First-principles data

GGA-PBEsol predicts that ordered Ba₀.₅Sr₀.₅ZrO₃ (No. 25) has a unit cell volume (10 atoms) of 143.7 Å³. SevenNet-0 (machine-learned potential) predicts that β-FeB (No. 62) has a unit-cell volume (Z = 4) of 67.71 Å³. r2SCAN+rVV10 gives Ni₃TlS₃ (No. 148) a unit cell volume (hexagonal axes, Z = 6) of 769.9 Å³. r2SCAN meta-GGA gives ReScMgN₄ (No. 63) a cell volume of 357.0 Å³, a number of formula units Z of 4 and a volume per atom of 12.75 Å³. BEEF-vdW predicts that Mg4Ni3Pt9 (Pm-3m) has a unit-cell volume (Z = 2) of 488.3 Å³. HSE03 predicts that ordered Zr₀.₅Ti₀.₅AgSi₂ (No. 99) has a unit cell volume (8 atoms) of 128.6 Å³. PET-OMat-S (machine-learned potential) predicts that Hg₃Cd₂Se₂TeS₂ (No. 6) has a unit cell volume of 601.4 Å³, a number of formula units Z of 2 and a volume per atom of 30.07 Å³. GGA-PBE predicts that Cd₃MnO₄ (No. 123) has a volume of the conventional unit cell (Z = 1) of 104.9 Å³ and a volume per atom of 13.12 Å³. r2SCAN meta-GGA gives CoMnBa₂O₆ (No. 164) a cell volume of 133.8 Å³ and a number of formula units Z of 1. r2SCANh gives Ag3TaO4 (P4122) a unit cell volume (32 atoms) of 448.0 Å³ and a volume per atom of 14.00 Å³. r2SCAN meta-GGA gives NiLiO₂ (No. 14) a volume of the unit cell of 66.72 Å³ and a number of formula units Z of 2. r2SCAN+rVV10 gives NaGeSiN₃ (No. 4) a volume of the conventional unit cell (12 atoms) of 135.2 Å³.